* MnO$_4$P (C2/c, No. 15): r²SCAN+U second-order elastic constant C$_{46}$ 19.9 GPa
* BNi$_2$RuY (P4/mmm, No. 123): DFT (r2SCAN) PDOS(E$_F$) of yttrium 4d orbitals per eV per atom of Y 0.031, PDOS(E$_F$) of nickel 3d orbitals per eV per atom of Ni 0.20, PDOS(E$_F$) of ruthenium 4d orbitals per eV per atom of Ru 0.16, PDOS(E$_F$) of boron 2p orbitals per eV per atom of B 0.084
* amorphous Ta37Hf36Sc27 oxide: r²SCAN+rVV10 (remark: a learned potential made the glass; this method failed its lab check; its conductivities tend to be low) thermal conductivity at 300 K from Allen-Feldman theory 0.780 W/(m K), thermal diffusivity α at 300 K 0.323 mm²/s
* AuBaO$_2$ (P6$_3$/mmc, No. 194): DFT (r2SCAN) local magnetic moment on Au 0.25 μ_B, local magnetic moment on O 0.32 μ_B
* Al$_2$Ca$_2$Ge$_2$Sr (Immm, No. 71): DFT (r2SCAN) average Sr Bader charge 1.31 e, average Ca Bader charge 1.37 e, average Al Bader charge 0.32 e, average Ge Bader charge -2.35 e
* La$_3$NSn (P6$_3$/mmc, No. 194): r²SCAN+rVV10 magnetization 0.11 T, spin polarization at the Fermi level -27 %
* Y2B2O4SeS (Cm): DFT (PBEsol) electron band mass 1.33 m0
* C$_2$PtU$_2$(001) slab (I4/mmm, No. 139), terminated by a half layer of Pt, with U beneath: DFT (r2SCAN) directionally averaged tensile surface stress 2.9 N/m
* Ba(N3)Cl (P21/m), at 300 K: DFT (r2SCAN) grain-interior phonon thermal conductivity parallel to a at 100 nm grain size 1.9 W/(m K), c-axis κ$_{ph}$ within one 100 nm crystallite 1.2 W/(m K)
* Ag$_7$F$_{12}$Ni (R$\bar{3}$, No. 148): r²SCAN+U electronic DOS at the Fermi energy 0.29 per eV per atom
* Cd3Hg5Se8 (Pm), In substituting for Cd (site 1 of 3), 1 in 6: hybrid DFT (HSE06) substitutional energy 0.54 eV
* TeZn (P6$_3$mc, No. 186): DFT (r2SCAN) ρ 5.61 g/cc, ΔE vs. competing phases -401 meV per atom, E$_{coh}$ 2.43 eV per atom [expt.: TeZn (ZnS type, F-43m): cohesive energy 109 kcal/mol, or 2.36 eV per atom (atomization enthalpy at 298 K, thermochemical cycle); TeZn (sphalerite, F-43m): density 5645 kg/m³]